DFT results

Crystal; Space group; System; Method; Electronic heat capacity coefficient γ [mJ/(mol K²)]
ordered Hf₀.₅Zr₀.₅Fe₂; F4̄3m; -; PBEsol+DMFT; 26.766
TiTaAl₂; Cmmm; -; PBEsol+DMFT; 7.588
TaMo₃; Immm; -; PBEsol+DMFT; 4.684
LaRhGeO; P4/nmm; (100) slab, 6.2 Å thick; PBEsol+DMFT; 6.608
Ti₂CO; P4/mmm; -; PBEsol+DMFT; 5.328
Ru₂AgCuNi₂; Pm; -; PBEsol+DMFT; 41.832
Cr6FeCo5; Immm; -; PBEsol+DMFT; 308.8
Pd₃In; Pm3̄m; uniaxially strained by +0.8% along [110]; PBEsol+DMFT; 4.756